Q: What does r2SCAN+rVV10 give for a neutral Se vacancy in Ge4TeSe3 (R3m) (Se-rich)?
A: The change of net moment is 0.0 μB.

Q: What does r2SCAN+rVV10 give for the neutral W vacancy in orthorhombic WMoS4 (#35) (W-rich conditions)?
A: The change of net moment is 0.0 μB.

Q: What does r2SCAN+rVV10 give for the neutral Sn vacancy in chalcopyrite CdSnP2 (#122) (Sn-rich conditions) (remark: ends as P on Sn's site beside a vacancy of P)?
A: The change of net moment is 0.0 μB.

Q: What does r2SCAN+rVV10 give for the neutral Mg vacancy in wurtzite MgSe (#186) (Mg-rich conditions)?
A: The change of net moment is 0.0 μB.

Q: What does DFT (r2SCAN) give for the neutral Si vacancy in orthorhombic CuAl2Si2O7F2 (#62) (Si-rich conditions)?
A: The change of net moment is 0.0 μB.

Task: estimate the r2SCAN+U result for the neutral Ni vacancy in orthorhombic NiScAlO4 (#74) (Ni-rich conditions).
Answer: change of net moment 1.9 μB

Task: estimate the r2SCAN+U result for the neutral Mn vacancy in monoclinic BaMn2O(PO4)2 (#5) (Mn-rich conditions).
Answer: change of net moment -5 μB

Q: What does r2SCAN+U give for the neutral O vacancy in orthorhombic Mg4Mo3O12 (#62) (Wyckoff position 8d at (0.02, 0.62, 0.28), in the O-rich limit)?
A: The change of net moment is 0.0 μB.

Q: What does r2SCAN+U give for the neutral Fe vacancy in rhombohedral Cs4KLiFe2F12 (#166) (Fe-rich conditions) (remark: ends as Li on Fe's site beside a vacancy of Li)?
A: The change of net moment is 2 μB.

Task: estimate the DFT (r2SCAN) result for a neutral O vacancy in SrRu2O8 (R-3) (site 18f at 0.06 0.26 0.61, O-rich).
Answer: change of net moment 2 μB

Task: estimate the r2SCAN+rVV10 result for a neutral Te vacancy in Cd2TeSe (P3m1) (Te-rich).
Answer: change of net moment 0.0 μB

Task: estimate the r2SCAN+U result for the neutral As vacancy in rhombohedral BaCo2(AsO4)2 (#148) (As-rich conditions).
Answer: change of net moment 3 μB

Q: What does DFT (r2SCAN) give for the neutral Si vacancy in monoclinic Ba2Si3O8 (#4) (Wyckoff position 2a at (0.15, 0.93, 0.89), Si-rich limit)?
A: The change of net moment is 0.0 μB.

Q: What does r2SCAN+U give for the neutral Cr vacancy in monoclinic CrF2 (#14) (Cr-rich conditions)?
A: The change of net moment is -6 μB.

Task: estimate the DFT (r2SCAN) result for a neutral Te vacancy in BiCuOTe (P4/nmm) (Te-rich).
Answer: change of net moment 0.0 μB

Task: estimate the r2SCAN+U result for the neutral O vacancy in orthorhombic Mn2(PO4)Cl (#33) (Wyckoff position 4a at (0.23, 0.04, 0.35), O-rich limit).
Answer: change of net moment 0.0 μB

Q: What does r2SCAN+rVV10 give for the neutral Ti vacancy in tetragonal Ba3TiS5 (#140) (Ti-rich conditions)?
A: The change of net moment is 0.0 μB.

Q: What does DFT (r2SCAN) give for a neutral Au vacancy in ZnAu2F8 (P21/c) (Au-rich)?
A: The change of net moment is 1 μB.

Q: What does DFT (r2SCAN) give for the neutral Ti vacancy in tetragonal HfTiO4 (#88) (Ti-rich conditions)?
A: The change of net moment is 0.0 μB.

Task: estimate the DFT (r2SCAN) result for the neutral Pb vacancy in tetragonal Pb3O4 (8h position, fractional coordinates 0.15, 0.16, 0, under lead-rich conditions).
Answer: change of net moment 0.0 μB